Dion–Jacobson CsBa2Ta3O10; r2SCAN; conventional cell volume: 249.6 Å³; number of atoms in the cell: 16
Bi4Te4SeS (No. 10); vdW-DF2; unit-cell volume (10 atoms): 369.9 Å³